{"compound": "CaTa2O(P4O13)(P2O7)", "space_group": "C2/m", "system": "hydrogen interstitial defect", "method": "r²SCAN with HSE06 band edges", "remark": "further charges may be stable", "ZPL energy for hole capture by the 0 charge state [eV]": 3.82, "reorganization energy for hole capture by the q = 0 defect [eV]": 0.87, "average vibrational quantum for hole capture by a center of charge 0 [meV]": 125, "HR factor S, lower limit (h⁺ capture, charge state 0)": 6.9, "classical hole capture barrier from the configuration coordinate diagram (initial charge 0) [eV]": 2.50, "luminescence band maximum for radiative capture of a hole by the defect with charge 0 [eV]": 2.95}